First-principles data

Compound & Symmetry & Case & Method & Remark & Result \\
\hline
Na6ZnS4 & P6_3mc, #186 & - & r²SCAN & without LO-TO splitting & maximum zone-center phonon frequency (no LO-TO splitting) 310 cm^-1 \\
ZnGaN2 & P-4m2, #115 & - & BEEF-vdW & doubtful: the cell and its end members may not have kept one structure & energy relative to the composition-weighted average of ZnN and GaN in their F-43m forms 5.760 meV per atom \\
CaTi3(BO3)4 & C2, #5 & - & r2SCAN+U shifted to the HSE06 gap & - & static refractive index n(0) 1.96; optical permittivity ε_opt 3.86; 589 nm refractive index 1.84; Δn(λ → ∞) 0.073; birefringence (λ = 589 nm) 0.194; direct optical absorption onset E_onset at 1 μm⁻¹ 1.57 eV \\
Sb4Te3 & R-3m, #166 & uniaxial [0001] strain of +1.2% & DFT-LDA & - & calculated band-gap energy 0.00 eV \\
GeHfN2O & Cm, #8 & - & GGA-PBEsol & without LO-TO splitting & maximum zone-center phonon frequency (no LO-TO splitting) 900 cm^-1 \\
Pd5Pt3Si & Imm2, #44 & - & r²SCAN & - & average volume per atom 14.7 Å³ per atom \\
Sc5Zr3 & Pmm2, #25 & - & r²SCAN & - & plasma energy ħω_p 2.08 eV; Fermi velocity v_F (rms) 2.10 ×10⁵ m/s; ρ_0λ product 26.0 ×10⁻¹⁶ Ω m²; lowest Drude plasma frequency 1.64 eV; maximum plasma frequency 2.73 eV; ρ_0λ along the best axis 16.0 ×10⁻¹⁶ Ω m² \\
magnesium(0001)/aluminum nitride (11−20) (wurtzite type) & - & - & r2SCAN+rVV10 & this method failed its lab check & work of separation W_sep 1.17 J m⁻²; adhesion energy W_ad (capped at twice the metal's surface energy) 1.17 J m⁻²; Young's contact angle 41 degrees \\
C10H14MgN4O8 & P-1, #2 & - & r2SCAN+rVV10 & - & shear modulus μ 9.7 GPa; Young's modulus (Y) 25.2 GPa; Poisson's ratio 0.30; theoretical density 1.71 g/cm^3; incompressibility K 17.2 GPa; elastic anisotropy index Aᵁ 3.2 \\
CuBSe2 & Pna2_1, #33 & Si atom occupying a B lattice site, in the growth environment that most promotes this defect & r2SCAN with HSE06 band edges & - & formation energy for E_F in the middle of the band gap 1.88 eV \\
Cs3Bi2Cu3O6 & R-3m, #166 & - & r2SCAN+rVV10 & - & theoretical density 5.84 g/cm^3 \\
Ba(AsF6)2 & P-1, #2 & - & r2SCAN+rVV10 & - & ΔE_hull 0.0 meV per atom; cohesive energy 4.06 eV/atom; theoretical density 4.38 g/cm^3 \\